Simulation summary

Task: estimate the r²SCAN+rVV10 result for SiH on SnSe2 (remark: unreliable, as it has next to no gap).
Answer: Eb 8.21 meV Å⁻², d_int 2.715 angstrom and interlayer dipole step -0.083 eV

Q: What does r2SCAN give for Ca5Ir3O12 in P-62m (evaluated at temperature T = 600 K)?
A: The median speed of the phonons responsible for heat conduction along the easiest heat-flow direction is 2.9 km/s and the τ_median of heat carriers along the axis of largest κ is 2.8 ps.

Q: What does HSE06 give for a substitutional Al dopant next to a C interstitial defect in Si (remark: Al_Si–C_i can rearrange into a lower defect; shallow levels aren't counted)?
A: The minimum stable charge is -1 e.

Task: estimate the r²SCAN with spin–orbit coupling result for hole carriers in WTe2 in R3m (remark: The undoped crystal's own electrons and holes change the coefficient by 10 μV/K or more up to 10¹⁹ per cm³ at 900 K, and the second set's often at heavier doping and lower temperature too. Those values hang on the gap, and on giving electrons and holes the same relaxation time. r2SCAN usually makes a gap too narrow. HSE06 gives these bands a gap of 0.96 eV).
Answer: Seebeck coefficient S at T = 600 K and doping concentration 1e+18 cm⁻³ 575 μV K⁻¹, Seebeck coefficient S at T = 600 K and doping concentration 1e+19 cm⁻³ 385 μV K⁻¹, Seebeck coefficient S at T = 600 K and doping concentration 1e+20 cm⁻³ 196 μV K⁻¹ and Seebeck coefficient S at T = 600 K and doping concentration 1e+21 cm⁻³ 69 μV K⁻¹